Computed values

[r2SCAN] V3IrN (Cmcm): bare plasma frequency ωpl = 2.40 eV, root-mean-square Fermi velocity = 1.92 ×10⁵ m/s, ρλ = 18.2 ×10⁻¹⁶ Ω m², ħω_p,min = 1.73 eV, maximum plasma frequency = 2.97 eV, resistivity–mean free path product along the best axis = 13.4 ×10⁻¹⁶ Ω m²
[r2SCAN] ordered BaMg0.75Zn0.25 (P4/mmm): bare plasma frequency ωpl = 3.67 eV, root-mean-square Fermi velocity = 5.21 ×10⁵ m/s, ρλ = 19.5 ×10⁻¹⁶ Ω m², ħω_p,min = 3.22 eV, maximum plasma frequency = 3.87 eV, resistivity–mean free path product along the best axis = 17.6 ×10⁻¹⁶ Ω m²